orthorhombic Cu2SnTe3 (101) on tetragonal ZrO2 (101) / r2SCAN+rVV10 with HSE06 band edges (remark: this method failed a lab check: a barrier's change between two metals on one substrate) / Schottky barrier to the conduction band: 1.57 eV / Schottky barrier to the valence band: 4.12 eV